Calculated properties

CdZnS2 [P-4m2]; PET-OMAD-S (machine-learned potential); volume of the unit cell 87.35 Å³; number of formula units Z 1; volume per atom 21.84 Å³
NbWSe2Te2 [P-6m2]; rev-vdW-DF2; volume of the unit cell (Z = 1) 140.8 Å³
Sr2La2Ag2SeS5 [Cm]; PET-OMAD-S (machine-learned potential); volume of the unit cell (24 atoms) 594.8 Å³; volume per atom 24.79 Å³
CsNaPdH2 [R3m]; PBEsol; volume of the unit cell (hexagonal axes, Z = 3) 372.6 Å³
Li8HfO6 [R-3]; MACE-MPA-0 (machine-learned potential); volume of the unit cell (hexagonal axes, 45 atoms) 409.6 Å³
MoWO5 [Amm2]; PET-OMat-S (machine-learned potential); volume of the unit cell (Z = 2) 197.1 Å³
Ti6PdCd [Pm-3]; PET-MAD-S 1.6 (machine-learned potential); volume of the unit cell (Z = 1) 134.2 Å³
Tl2CuAlCl6 [R3]; r²SCAN+rVV10; volume of the unit cell (hexagonal axes, 30 atoms) 712.5 Å³
HfTi5N4 [C2/m]; r2SCAN; volume of the unit cell 235.8 Å³; number of formula units Z 2
B1 potassium iodide; LDA; volume of the unit cell (8 atoms) 319.7 Å³
BaIrB [Cmce]; r2SCAN; volume of the unit cell 497.3 Å³; number of formula units Z 8; volume per atom 20.72 Å³
thallous bromide (TlBr) [R-3]; r²SCAN+rVV10; volume of the unit cell (hexagonal axes, 36 atoms) 1256 Å³
Y6Ti21C26 [Fm-3m]; r2SCAN; volume of the unit cell (Z = 4) 2436 Å³; volume per atom 11.49 Å³
GeSiCSn [P3m1]; rev-vdW-DF2; volume of the unit cell 75.62 Å³; number of formula units Z 1
SrVGe2O7 [Cmcm]; PBE+U; volume of the unit cell (Z = 4) 632.7 Å³
ScCoTeSe [P3m1]; LDA; volume of the unit cell (Z = 1) 71.89 Å³; volume per atom 17.97 Å³
wurtzite ZnS [P63mc]; r²SCAN+D3(BJ); volume of the unit cell 76.70 Å³; number of atoms in the cell 4
Al2InN3 [C2/m]; SevenNet-0 (machine-learned potential); volume of the unit cell (24 atoms) 245.3 Å³
InGaAlN3 [P3m1]; r2SCAN; volume of the unit cell 74.39 Å³; number of atoms in the cell 6; volume per atom 12.40 Å³
Cd3MgS2Se2 [R3m]; LDA; volume of the unit cell (hexagonal axes) 603.3 Å³; number of formula units Z 3; volume per atom 25.14 Å³
KCu3S2 [P-3m1]; PBE; volume of the unit cell (6 atoms) 148.1 Å³
Ba3YTe2Se3 [P63/mcm]; r²SCAN+rVV10; volume of the unit cell (18 atoms) 583.0 Å³
FePdSbO5 [P2/m]; r²SCAN+U+rVV10; volume of the unit cell (80 atoms) 910.4 Å³; volume per atom 11.38 Å³
CrFe3 [P-6m2]; BLYP; volume of the unit cell (Z = 1) 43.83 Å³
U3N5 [Cmcm]; r2SCAN; volume of the unit cell (Z = 4) 539.8 Å³
Cu2InGaS4 [I-4]; PET-OMAD-S (machine-learned potential); volume of the unit cell 311.9 Å³; number of atoms in the cell 16; volume per atom 19.49 Å³
Mn3BiN [P-4m2]; r2SCAN; volume of the unit cell (Z = 1) 78.35 Å³
InP [P42/mnm]; LDA; volume of the unit cell 207.4 Å³; number of formula units Z 4
Mg3(SO4)2(OH)2 [P43212]; r2SCAN; volume of the unit cell 718.1 Å³; number of formula units Z 4
germanium (Ge) [Ia-3]; LDA; volume of the unit cell 330.7 Å³; number of atoms in the cell 16
Ba3HfTi2O9 [P4/mmm]; PBE+U; volume of the unit cell 206.7 Å³; number of formula units Z 1
rock salt potassium fluoride; PBE; volume of the unit cell 158.5 Å³; number of atoms in the cell 8